Simulation summary

A15 V₃Al by r2SCAN => d(log moment)/d(log volume) 3.13, bulk modulus of elasticity 128 GPa
FeNi5Zn2 (I4/mmm) by r2SCAN => d(log moment)/d(log volume) 0.57, bulk modulus of elasticity 185 GPa
V₆Ga₂N (I4/mmm) by r2SCAN => d(log moment)/d(log volume) 4.44, bulk modulus of elasticity 176 GPa
Fe₂MnSi (P4/mmm) by r2SCAN => d(log moment)/d(log volume) 0.66, bulk modulus of elasticity 191 GPa
CaBi₂IrO₈ (Cmmm) by r2SCAN => d(log moment)/d(log volume) 3.97, bulk modulus of elasticity 105 GPa
Y₂ZrNi₉ (R3̄m) by r2SCAN => d(log moment)/d(log volume) 4.69, bulk modulus of elasticity 155 GPa
Mo₂CoIr₅ (Amm2) by r2SCAN => d(log moment)/d(log volume) 1.86, bulk modulus of elasticity 332 GPa
VFe₂ (I4/mmm) by r2SCAN => d(log moment)/d(log volume) 1.23, bulk modulus of elasticity 157 GPa
Y₂VPt₃Ge₄ (P4̄m2) by r2SCAN => d(log moment)/d(log volume) 1.02, bulk modulus of elasticity 136 GPa
Ti4Mn2Ga5 (P2/m) by r2SCAN => d(log moment)/d(log volume) 0.91, bulk modulus of elasticity 109 GPa
La₄Co₃O₁₀ (P2₁/c) by r2SCAN+U => d(log moment)/d(log volume) 0.62, bulk modulus of elasticity 155 GPa
Cr2VTe4 (C2/m) by r2SCAN => d(log moment)/d(log volume) 0.30, bulk modulus of elasticity 51.0 GPa